{"formula": "Th3IrH4O4", "sg": "Amm2", "xc": "r²SCAN+rVV10", "shear modulus [GPa]": 60, "Young's modulus [GPa]": 159}
{"formula": "L12 LiAl3", "xc": "DFT-r2SCAN", "shear modulus [GPa]": 50.1, "Young's modulus [GPa]": 121, "Poisson ratio": 0.21, "density [g/cm³]": 2.28, "hydrostatic bulk modulus [GPa]": 69.9, "universal anisotropy index": 0.06}